Simulation summary

With r2SCAN+rVV10, we obtain for monoclinic ErY2In3Te6 (C2/m) (remark: 4f levels left out) a convex hull distance ΔE_hull of 20 meV atom⁻¹, a total DOS at the Fermi energy of 0.013 per eV per atom, a γ_band of 0.4 mJ/(mol K²), a mass density of 6.09 g/cm^3 and an E_form (SOC) of -1.121 eV per atom.

With r2SCAN+rVV10, we obtain for monoclinic C3H5Cl3MnN2 (C2/c) a S_vib at 50 K of 34 J/(mol K), a S_vib at 100 K of 91 J/(mol K), a S_vib at 200 K of 179 J/(mol K), a S_vib at 298 K of 242 J/(mol K), a S_vib at 600 K of 389 J/(mol K) and a S_vib at 1000 K of 525 J/(mol K).

With r2SCAN meta-GGA, we obtain for tetragonal Cu5ZnAl2 (P4/mmm) a convex hull distance ΔE_hull of 26 meV atom⁻¹, a cohesive energy Ec of 3.70 eV per atom, a total DOS at the Fermi energy of 0.23 per eV per atom, a γ_band of 4.32 mJ/(mol K²) and a mass density of 7.34 g/cm^3.

Calculations on tetragonal AgZn2InTe4 (I-42m) with r2SCAN, harmonic, at constant volume yield a harmonic heat capacity CV at 298 K (r2SCAN) of 193.6 J/(mol K).

Calculations on trigonal ZnIrAsO6 (P-31c) with r2SCAN meta-GGA yield a convex hull distance ΔE_hull of 70 meV atom⁻¹, a cohesive energy Ec of 4.32 eV per atom, a total DOS at the Fermi energy of 0.09 per eV per atom, a γ_band of 1.89 mJ/(mol K²), a mass density of 7.54 g/cm^3 and an E_form (SOC) of -1.165 eV per atom.

With PBEsol+DMFT, we obtain for orthorhombic Hf2Nb2CN (Cmmm) an electronic specific heat coefficient of 7.206 mJ/(mol K²).

With PBEsol+DMFT, we obtain for orthorhombic Sc2Ru4BCSi2 (Amm2) an electronic specific heat coefficient of 8.03 mJ/(mol K²).

Calculations on HfNbC (R3m) with PBEsol+DMFT yield an electronic specific heat coefficient of 5.028 mJ/(mol K²).

Calculations on cubic CrFe6Ge (Pm-3) with r2SCAN meta-GGA yield a convex hull distance ΔE_hull of 105 meV atom⁻¹, a cohesive energy Ec of 4.36 eV per atom, a total DOS at the Fermi energy of 0.59 per eV per atom, a γ_band of 11.12 mJ/(mol K²) and a mass density of 7.73 g/cm^3.

Calculations on cubic Y4PdAl (F-43m) with r2SCAN meta-GGA yield a convex hull distance ΔE_hull of 0.0 meV atom⁻¹, a cohesive energy Ec of 4.52 eV per atom, a total DOS at the Fermi energy of 0.95 per eV per atom, a γ_band of 13.38 mJ/(mol K²) and a mass density of 5.14 g/cm^3.

With PET-OMAD-S (machine-learned potential), we obtain for V3Ni (Pm-3n) a wavenumber of the lowest-lying optical phonon at the Brillouin zone centre (negative if imaginary) of 173.7 cm⁻¹, a linear CTE α_avg (300 K) of 8.377 ppm/K, a mean Gruneisen parameter ⟨γ⟩ (300 K) of 1.612, a molar heat capacity at constant pressure and 300 K of 93.00 J/(mol K) and an entropy (298.15 K) of 108.44 J/(mol K).

With PBEsol+DMFT, we obtain for trigonal Co2Pt (P-3m1) (+1% biaxial strain in the (0001) plane) an electronic specific heat coefficient of 52.23 mJ/(mol K²).

With PET-OMAD-S (machine-learned potential), we obtain for CdGaSbS (R3m) an entropy (298.15 K) of 150.76 J/(mol K).

Calculations on tetragonal TlPu2O2 (I4/mmm) with r2SCAN meta-GGA yield a convex hull distance ΔE_hull of 11 meV atom⁻¹, a cohesive energy Ec of 5.21 eV per atom, a total DOS at the Fermi energy of 0.89 per eV per atom, a γ_band of 10.50 mJ/(mol K²), a mass density of 11.59 g/cm^3 and an E_form (SOC) of -2.393 eV per atom.

With r2SCAN meta-GGA, we obtain for tetragonal Mg7Ga (I4/mmm) a convex hull distance ΔE_hull of 36 meV atom⁻¹, a cohesive energy Ec of 1.88 eV per atom, a total DOS at the Fermi energy of 0.36 per eV per atom, a γ_band of 6.80 mJ/(mol K²) and a mass density of 2.33 g/cm^3.

With r2SCAN+rVV10, we obtain for amorphous Ti83Pb17 oxide (remark: a learned potential made the glass) a vibrational entropy (300 K) of 2.37 k_B per atom and a zero-point energy of 69.9 meV atom⁻¹.